Simulation summary

| formula | space group | theory | result |
|---|---|---|---|
| CsK2BiF6 | R3 | rMS-RPBEl | unit cell volume (hexagonal axes, 30 atoms) 716.8 Å³ |
| Sc2TiPdPt4 | P4/mmm | GGA-PBE | unit cell volume 130.8 Å³; number of atoms in the cell 8 |
| HfSn2SiO8 | Cmm2 | SevenNet-l3i5+D3(BJ) (machine-learned potential) | unit cell volume (Z = 2) 269.6 Å³ |
| Ga2Te3 (digallium tritelluride) | Imm2 | r²SCAN | unit cell volume (10 atoms) 322.8 Å³; volume per atom 32.28 Å³ |
| CaAgZn2 | R3m | GGA-PBEsol | unit cell volume (hexagonal axes, 12 atoms) 246.9 Å³ |
| Cs2PtAuF6 | Fm-3m | GGA-PBE | unit cell volume 785.2 Å³; number of formula units Z 4; volume per atom 19.63 Å³ |
| SrPbHf2O6 | I-42m | GGA-PBEsol | unit cell volume (20 atoms) 270.9 Å³ |
| NbPd7 | I4/mmm | r²SCAN | unit cell volume 241.9 Å³; number of atoms in the cell 16 |
| VTaP2 | P-3m1 | HSE | unit cell volume (Z = 1) 57.03 Å³; volume per atom 14.26 Å³ |
| CdZn4Se5 | I-4m2 | r²SCAN | unit cell volume 477.2 Å³; number of formula units Z 2 |
| Ga7P5As2 | R3m | LDA | unit cell volume (hexagonal axes, 42 atoms) 856.9 Å³ |
| Sn3Ge5 | P-43m | LDA | unit cell volume 207.0 Å³; number of formula units Z 1 |
| VWMoSe6 | P3m1 | r²SCAN+rVV10 | unit cell volume 185.4 Å³; number of atoms in the cell 9 |
| Sr2NbSnO6 | P4/mmm | GGA-PBE | unit cell volume 148.7 Å³; number of formula units Z 1 |
| TlAlPAs | Cm | HSE | unit cell volume (16 atoms) 397.5 Å³; volume per atom 24.84 Å³ |
| PdPtSi2 | P4mm | LDA | unit cell volume (Z = 1) 55.59 Å³; volume per atom 13.90 Å³ |